Mn2TaAl (P4/mmm) by DFT (r2SCAN) -> plasma energy 4.41 eV, Fermi velocity vF (rms) 4.35 ×10⁵ m/s, resistivity–mean free path product (ρλ) 11.5 ×10⁻¹⁶ Ω m², smallest intraband plasma frequency 4.07 eV, largest principal value of ωp 4.57 eV, figure of merit ρλ along the optimal transport axis 11.4 ×10⁻¹⁶ Ω m²